## ThAsTe<sub>2</sub> in Cmcm
r2SCAN+rVV10, for the best-conducting or the mean polarisation results
remark: above a zero of ε1 at 2.74 eV that is too damped to count
energy of the lowest plasmon for the best-conducting or the mean polarisation: 16.52 eV

## InHf<sub>2</sub>C MAX phase in P6<sub>3</sub>/mmc
r2SCAN+rVV10, for the best-conducting or the mean polarisation results
remark: above a zero of ε1 at 1.40 eV that is too damped to count
energy of the lowest plasmon for the best-conducting or the mean polarisation: 15.58 eV

## Tc<sub>2</sub>MoTi in Fm-3m
r2SCAN, for the best-conducting or the mean polarisation results
remark: above a zero of ε1 at 0.84 eV that is too damped to count
energy of the lowest plasmon for the best-conducting or the mean polarisation: 10.91 eV

## ZrY<sub>5</sub>N<sub>4</sub>F<sub>4</sub> in P2/m
r2SCAN+D4, for the best-conducting or the mean polarisation results
energy of the lowest plasmon for the best-conducting or the mean polarisation: 2.78 eV

## Nb<sub>5</sub>N<sub>6</sub> in P6<sub>3</sub>/mcm, wavelength: 633, thickness: 10
PBEsol, for the best-conducting or the mean polarisation results
remark: above a zero of ε1 at 0.62 eV that is too damped to count
energy of the lowest plasmon for the best-conducting or the mean polarisation: 14.97 eV